First-principles data

crystal	space group	method	cell volume V (hexagonal axes, 30 atoms) [Å³]
Ga2In3AsSb4	R3m	r2SCAN	939.4